HSE06 run on GaGeSbO₆ (P4₂nm) finished: cell volume per atom = 10.2 Å³ per atom